First-principles data

At the PBEsol+DMFT level, Al1 Cr1 Mn1 (I4mm) shows a coefficient of the T-linear term in the electronic heat capacity of 4.653 mJ/(mol K²). At the r2SCAN, quasi-harmonic to first order, at constant pressure, with the electrons' part, if any level, hexagonal FeInO3 (P63/mmc) shows a C<sub>P</sub> (r²SCAN, T = 300 K) of 99.0 J/(mol K). According to r2SCAN meta-GGA, Ba1 Co4 La8 (I4/m) has a convex hull distance ΔE<sub>hull</sub> of 86 meV atom⁻¹, an atomisation energy per atom of 4.00 eV atom⁻¹, a Fermi-level density of states of 0.75 per eV per atom, a Sommerfeld constant without mass enhancement of 22.9 mJ/(mol K²) and a density ρ of 5.94 g cm⁻³. At the r2SCAN meta-GGA level, Fe4 Mo1 Ti5 (P4/mmm) shows a convex hull distance ΔE<sub>hull</sub> of 45 meV atom⁻¹, an atomisation energy per atom of 4.93 eV atom⁻¹, a Fermi-level density of states of 0.45 per eV per atom, a Sommerfeld constant without mass enhancement of 10.7 mJ/(mol K²) and a density ρ of 6.97 g cm⁻³.